* BaSn2O2(OH)2 (P21/m): r2SCAN+rVV10 NLO coefficient d_powder 0.00 pm/V, maximum SHG coefficient d for parallel pump and harmonic polarizations 0.00 pm/V
* 9R-barium manganite (R-3m, rhombohedral): r2SCAN+U one-dimensional rms displacement of Ba atoms at 298 K 0.080 angstrom, one-dimensional rms displacement of Mn atoms at 298 K 0.059 angstrom, one-dimensional rms displacement of O atoms at 298 K 0.079 angstrom